First-principles data

Within r2SCAN+rVV10, a film of I4/mmm Pt<sub>2</sub>Si(100) on Fm-3m LaMg<sub>3</sub>(100) is found to have a work of separation (WoS) of 3.09 J/m², a shortest interfacial contact distance of 2.57 Å and a work function difference (film minus the substrate) of 1.96 eV.

a rhombohedral RbLaS₂(0001)/hexagonal WSe₂(0001) stack was studied in r2SCAN+rVV10, where its work of separation (WoS) equals 0.189 J/m², its shortest interfacial contact distance equals 3.48 Å and its interface dipole barrier equals -1.45 eV.

Within r2SCAN+rVV10, Fm-3m KBr(100) on Fm-3m LiH(100) is found to have a work of separation (WoS) of 0.223 J/m², a shortest interfacial contact distance of 2.79 Å and an interface dipole barrier of -0.0163 eV.

Within r2SCAN+rVV10, a film of Pmn2<sub>1</sub> WTe<sub>2</sub>(001) on I4/mmm NbPd<sub>3</sub>(101) is found to have a work of separation (WoS) of 1.62 J/m², a shortest interfacial contact distance of 2.54 Å and a work function difference (film minus the substrate) of 0.05 eV.

a film of I4/mmm TiAl<sub>3</sub>(101) on F-43m CdTe(110) was studied in r2SCAN+rVV10 (remark: this method failed a lab check: work of separation), where its work of separation (WoS) equals 1.47 J/m².

Within r2SCAN+rVV10, a film of I4/mmm MoSi<sub>2</sub>(001) on Amm2 BaTiO<sub>3</sub>(100) (remark: this method failed a lab check: work of separation) is found to have a work of separation (WoS) of 1.66 J/m².

a film of R-3m KNdTe<sub>2</sub>(10-14) on F-43m DyNiSb(110) was studied in r2SCAN+rVV10, where its work of separation (WoS) equals 0.955 J/m², its shortest interfacial contact distance equals 2.60 Å and its interface dipole barrier equals -0.469 eV.

a film of P4/nmm SrHCl(001) on P4/nmm LaSF(101), lattice match 3 was studied in r2SCAN+rVV10, where its work of separation (WoS) equals 0.811 J/m², its shortest interfacial contact distance equals 2.86 Å and its interface dipole barrier equals -0.633 eV.

P4/mmm TaRu(101) on P212121 Ag2GeO3(011) was studied in r2SCAN+rVV10 (remark: this method failed a lab check: work of separation), where its work of separation (WoS) equals 3.30 J/m².

Cmcm SrSn(010) on Fm-3m Ni(111) was studied in r2SCAN+rVV10, where its work of separation (WoS) equals 1.77 J/m², its shortest interfacial contact distance equals 2.60 Å and its work function difference (film minus the substrate) equals -2.88 eV.

Within r2SCAN+rVV10, a film of Fm-3m Li<sub>2</sub>Te(110) on C2/m Ga<sub>2</sub>O<sub>3</sub>(100) is found to have a work of separation (WoS) of 0.336 J/m², a shortest interfacial contact distance of 2.00 Å and an interface dipole barrier of 0.647 eV.

a film of P4/nmm NdOBr(001) on F-43m TiPtGe(110) was studied in r2SCAN+rVV10, where its work of separation (WoS) equals 0.45 J/m², its shortest interfacial contact distance equals 2.72 Å and its interface dipole barrier equals -0.56 eV.

Pmmn Ag3Sn(100) on Fm-3m NiSi2(111) was studied in r2SCAN+rVV10, where its work of separation (WoS) equals 1.69 J/m², its shortest interfacial contact distance equals 2.47 Å and its work function difference (film minus the substrate) equals -0.14 eV.

a film of Aea2 Si<sub>2</sub>CN<sub>4</sub>(100) on Fm-3m Rb<sub>2</sub>TeCl<sub>6</sub>(100) was studied in r2SCAN+rVV10, where its work of separation (WoS) equals 0.36 J/m², its shortest interfacial contact distance equals 2.12 Å and its interface dipole barrier equals 2.81 eV.

a film of P6<sub>3</sub>/mmc Pt<sub>2</sub>B(0001) on Fm-3m CrN(100) was studied in r2SCAN+rVV10 (remark: this method failed a lab check: work of separation), where its work of separation (WoS) equals 2.21 J/m².

a film of Cmcm La<sub>3</sub>TaO<sub>7</sub>(001) on Fd-3m La<sub>2</sub>Zr<sub>2</sub>O<sub>7</sub>(110) was studied in r2SCAN+rVV10, where its work of separation (WoS) equals 1.73 J/m² and its shortest interfacial contact distance equals 1.94 Å.